Calculated properties

At the r2SCAN level, Si: the Si(001) surface with 1 Cl and 2 H added, structure 2792e0 shows an energy referenced to the starting point of -7.26 eV.

According to r2SCAN, HfO2: polar orthorhombic HfO2 with 1 La and 2 O added, and 1 Hf removed, in charge state −1, structure 03c1c4 has an energy referenced to the starting point of -0.35 eV.